Simulation summary

Br$_{2}$Cs$_{2}$I$_{4}$V in P$\bar{1}$, triclinic was studied in r2SCAN+U+rVV10 shifted to the HSE06 gap, where its calculated offset of the absorption onset above the band gap equals 0.10 eV, its E$_{onset}$ (direct absorption, α = 10/μm) equals 1.38 eV, its α at 589 nm (direct transitions only) equals 7.8 per μm and its ideal solar cell efficiency η (thickness L = 0.5 μm, direct absorption) equals 29.2 %.
Within r2SCAN meta-GGA, BiGa$_{2}$Sb in P$\bar{4}$m2, tetragonal is found to have an elastic stiffness constant C$_{44}$ of 34.85 GPa, a Voigt-Reuss-Hill Poisson ratio ν$_{VRH}$ of 0.253, a polycrystalline P-wave velocity of 3.637 km s⁻¹, an aggregate shear-wave velocity V$_{S}$ of 2.090 km s⁻¹ and a Debye temperature (elastic) of 221.5 K.
YbBr2 in Pbcn was studied in r2SCAN+rVV10, where its high-frequency edge of the phonon DOS equals 173 cm^-1, its zone-center wavenumber ν$_{LO}$ of the highest longitudinal mode equals 173 cm^-1, its first moment of the normalized phonon density of states equals 93 cm^-1, its T$_{D}$ derived from the average phonon frequency equals 178 K, its widest gap in the phonon density of states equals 0 cm^-1 and its zero-point energy correction equals 17.2 meV/atom.
Within PET-OMat-S (machine-learned potential), Hf2ZrTa3Mn6 in Cmmm is found to have a lowest optical phonon frequency at Γ (imaginary shown as negative) of 84.69 cm^-1.